With r²SCAN+rVV10, we obtain for BaU2Te5 (I4/mcm) a nearest-neighbour U–Te distance of 3.08 Å and a nearest-neighbour Ba–Te distance of 3.62 Å.
With r2SCAN, we obtain for layered antiperovskite Na4OI2 an E_hull of 0.0 meV atom⁻¹, a cohesive energy per atom of 2.84 eV/atom, a calculated density of 3.50 g/cm³ and a heat of formation with spin-orbit effects included of -1.449 eV/atom.